TiCu3Al2 (P63/mmc) / r2SCAN meta-GGA / cell volume V (12 atoms) 161.9 Å³
NaPmO2 (R-3m) / r2SCAN meta-GGA / unit cell volume (hexagonal axes, Z = 3) 180.4 Å³ / volume per atom 15.03 Å³
monoclinic NbMoSeS2 (P21/m) / r2SCAN meta-GGA / volume of the conventional unit cell 184.3 Å³ / number of atoms in the cell 10
monoclinic Pt2Cu2AsPS4 (Cm) / DFT (PBEsol) / unit cell volume (Z = 2) 333.7 Å³ / volume per atom 16.68 Å³
orthorhombic HgPb2Sn2Te5 (Imm2) / HSE06 hybrid DFT / conventional cell volume (20 atoms) 643.8 Å³
Cd4MgZnSe5Te (Cm) / r2SCAN meta-GGA / unit cell volume 682.3 Å³ / number of atoms in the cell 24
hexagonal RuPt (P-6m2) / SevenNet-l3i5 (machine-learned potential) / volume of the conventional unit cell 29.71 Å³ / number of atoms in the cell 2
BaAl2HfO6 (P4/mmm) / CHGNet 0.3.0 (machine-learned potential) / conventional cell volume 106.8 Å³ / number of atoms in the cell 10